Ta4W3Rh (space group Pmmm) / r2SCAN / Bader partial charge averaged over Ta sites: 0.86 e / Bader partial charge averaged over W sites: -0.71 e / Bader partial charge averaged over Rh sites: -1.31 e
ZrV3C (space group Pnma) / r2SCAN / Bader partial charge averaged over Zr sites: 1.11 e / Bader partial charge averaged over V sites: 0.28 e / Bader partial charge averaged over C sites: -1.93 e
BaLaGe (space group Cmcm) / r2SCAN / Bader partial charge averaged over Ba sites: 1.06 e / Bader partial charge averaged over La sites: 0.93 e / Bader partial charge averaged over Ge sites: -1.99 e
Ba4PtSeBr2 (space group P2/m) / r2SCAN+rVV10 / Bader partial charge averaged over Ba sites: 1.30 e / Bader partial charge averaged over Pt sites: -1.96 e / Bader partial charge averaged over Se sites: -1.47 e / Bader partial charge averaged over Br sites: -0.88 e
SrCaCu(PO4)2 (space group P-1) / r2SCAN+U / Bader partial charge averaged over Sr sites: 1.71 e / Bader partial charge averaged over Ca sites: 1.63 e / Bader partial charge averaged over Cu sites: 1.28 e / Bader partial charge averaged over P sites: 3.86 e / Bader partial charge averaged over O sites: -1.54 e
CdSnGeBr6 (space group P-31c) / r2SCAN+rVV10 / Bader partial charge averaged over Cd sites: 1.09 e / Bader partial charge averaged over Sn sites: 1.23 e / Bader partial charge averaged over Ge sites: 1.02 e / Bader partial charge averaged over Br sites: -0.56 e
CaZnTeO5 (space group C2/c) / r2SCAN / Bader partial charge averaged over Ca sites: 1.66 e / Bader partial charge averaged over Zn sites: 1.35 e / Bader partial charge averaged over Te sites: 3.46 e / Bader partial charge averaged over O sites: -1.29 e
Y12Fe6Al (space group Im-3) / r2SCAN / Bader partial charge averaged over Y sites: 1.16 e / Bader partial charge averaged over Fe sites: -1.78 e / Bader partial charge averaged over Al sites: -2.49 e